DFT results

## Ga$_3$In$_2$As$_4$Sb (Imm2, no. 44)
r2SCAN results
lowest optical phonon at the zone centre (negative if imaginary): 39.36 cm⁻¹

## Al$_2$At$_3$ (I4$_1$/amd, no. 141), on the lattice of Tl2At3
r2SCAN results
lowest optical phonon at the zone centre (negative if imaginary): -99.36 cm⁻¹

## Ga$_2$Al$_2$N$_3$P (P3m1, no. 156), -0.8% biaxial strain in the (0001) plane
PBEsol results
lowest optical phonon at the zone centre (negative if imaginary): 69.58 cm⁻¹

## Cs$_2$Ge$_2$O$_3$ (R$\bar{3}$m, no. 166)
MACE-MPA-0 (machine-learned potential) results
lowest optical phonon at the zone centre (negative if imaginary): -56.16 cm⁻¹

## PbGeAs$_2$ (I$\bar{4}$2d, no. 122), on the lattice of CdGeAs2
r2SCAN results
lowest optical phonon at the zone centre (negative if imaginary): -71.25 cm⁻¹

## Sr$_2$LaNbO$_6$ (I4/m, no. 87)
r²SCAN+D3(BJ) results
lowest optical phonon at the zone centre (negative if imaginary): -127.6 cm⁻¹
mean electronic relative permittivity: 4.317
long-wavelength refractive index (mean over directions): 2.078
birefringence (extraordinary less ordinary index): 0.031

## SrPb5Te6 (C2/m), at 1.5 GPa
PBEsol results
lowest optical phonon at the zone centre (negative if imaginary): 34.39 cm⁻¹

## paramontroseite vanadium dioxide
PBEsol results
lowest optical phonon at the zone centre (negative if imaginary): 55.35 cm⁻¹

## CuScGeS$_4$ (I$\bar{4}$, no. 82)
r2SCAN results
lowest optical phonon at the zone centre (negative if imaginary): 78.75 cm⁻¹
mean electronic relative permittivity: 6.547
long-wavelength refractive index (mean over directions): 2.559

## NaCaLuH$_6$ (P$\bar{6}$, no. 174), at 2.5 GPa
HSE06 results
lowest optical phonon at the zone centre (negative if imaginary): 52.59 cm⁻¹

## chalcopyrite cadmium silicon arsenide, +1% biaxial strain in the (100) plane
PET-MAD-S 1.6 (machine-learned potential) results
lowest optical phonon at the zone centre (negative if imaginary): 55.04 cm⁻¹

## Sc$_2$HfTe$_4$ (Cmmm, no. 65)
SevenNet-0 (machine-learned potential) results
lowest optical phonon at the zone centre (negative if imaginary): -35.73 cm⁻¹